formula  space group  case  method  remark  result  expt.
CaSi2B2O8  P-1  -  r²SCAN  -  linear pressure coefficient of E<sub>g</sub> 3.0 meV/GPa; computed hydrostatic deformation potential of the gap (dE_g/dlnV) -0.49 eV; computed derivative of the smallest direct gap with respect to ln V -0.97 eV; bulk modulus 162 GPa  CaSi2B2O8 (danburite, Pnma): bulk modulus = 113.6 GPa (single crystal, 298 K, pressure derivative fixed at 4, single-crystal X-ray diffraction)
Hf<sub>7</sub>Ba<sub>2</sub>O<sub>16</sub>  R-3  -  r²SCAN+rVV10  -  bulk elastic modulus 201 GPa  -
CdMg<sub>2</sub>SeS<sub>2</sub>  Cmc2<sub>1</sub>  holes  HSE06 + SOC  -  thermopower S with 1e+18 carriers/cm³ at 300 K 615 uV/K; thermopower S with 1e+19 carriers/cm³ at 300 K 418 uV/K; thermopower S with 1e+20 carriers/cm³ at 300 K 226 uV/K; thermopower S with 1e+21 carriers/cm³ at 300 K 79 uV/K  -
SrMg5N2Sb2  I4/mmm  -  PET-OMAD-S (machine-learned potential)  -  modulus of rigidity (Hill average) 55.01 GPa; E<sub>Hill</sub> 131.9 GPa; largest normal-mode wavenumber at the simulation cell's Brillouin-zone center 480.4 cm⁻¹; isotropic Poisson ratio (VRH) 0.199; longitudinal acoustic velocity (polycrystalline average) 5.763 km/s; polycrystalline shear wave velocity 3.532 km/s  -
PtRhLaP  P4/nmm  -  r²SCAN  -  total DOS at the Fermi energy calculated with SOC 0.57 per eV per atom; atomization energy per atom with SOC 5.54 eV atom⁻¹  -
I4/mcm Ta5Si3(110) on F-43m YNiSb(110)  -  -  r²SCAN+rVV10  -  shortest interatomic distance across the interface 2.24 angstrom; interface dipole 0.58 eV  -
Co<sub>4</sub>VHf  F-43m  -  r²SCAN  -  Fermi-level density of states 0.85 per eV per atom  -
antimony sulfobromide  Pnma  -  r²SCAN + SOC  -  undoped electrical conductivity over relaxation time at 900 K 0.00011 ×10¹⁸ per Ω m s  -
MoV<sub>8</sub>  I4/mmm  -  r²SCAN  -  principal EFG component V<sub>zz</sub> at the Mo site 2.44 ×10²¹ V/m²; (V<sub>xx</sub> − V<sub>yy</sub>)/V<sub>zz</sub> at the Mo site 0.47; Mo quadrupolar coupling constant C<sub>Q</sub> (absolute value) 1.30 MHz; highest zero-field quadrupole resonance frequency of the Mo nuclei 0.374 MHz  -
AgNa<sub>2</sub>Sb  Cmcm  holes  HSE06 + SOC  -  thermopower S with 1e+18 carriers/cm³ at 300 K 418 uV/K; thermopower S with 1e+19 carriers/cm³ at 300 K 230 uV/K; thermopower S with 1e+20 carriers/cm³ at 300 K 108 uV/K; thermopower S with 1e+21 carriers/cm³ at 300 K 79 uV/K  -
CrMnRuSn  F-43m  -  r²SCAN + SOC  -  spin-only saturation magnetization μ₀M_s 0.20 T  -
cubic Ge(110) with a tetragonal InGaP<sub>2</sub>(100) [zincblende (110)] overlayer  -  -  r²SCAN+rVV10 with dielectric-dependent hybrid r²SCAN band edges  not checked against measurements  E<sub>v</sub>(film) - E<sub>v</sub>(substrate) -0.96 eV; E<sub>c</sub>(film) - E<sub>c</sub>(substrate) 0.32 eV  -
Pb3Zn2Se2Te3  Cm  -  r²SCAN  -  θ<sub>D</sub> from the mean sound velocity 136.1 K  -
IrNiFeMo  I-4m2  -  r²SCAN + SOC  -  μ<sub>orb</sub> of Fe (spins ∥ c) 0.057 Bohr magnetons; μ<sub>orb</sub> of Ir (spins ∥ c) 0.025 Bohr magnetons; orbital contribution to the Fe magnetic moment with spins oriented along the a axis 0.066 Bohr magnetons  -
Nb<sub>2</sub>GdK<sub>3</sub>O<sub>8</sub>  P-3m1  -  r²SCAN  -  Nb quadrupolar coupling constant C<sub>Q</sub> (absolute value) 47.6 MHz; highest zero-field quadrupole resonance frequency of the Nb nuclei 7.94 MHz  -
MoHfN  P4/nmm  -  r²SCAN  -  unscreened Drude plasma energy 4.97 eV; lowest of the three principal unscreened plasma energies 4.40 eV; lowest plasmon energy 23.14 eV; solar absorptivity of the opaque material 50 %; visible light transmission (VLT) through a 10 nm film 35 %; bandwidth of hyperbolic dispersion 0.00 eV  -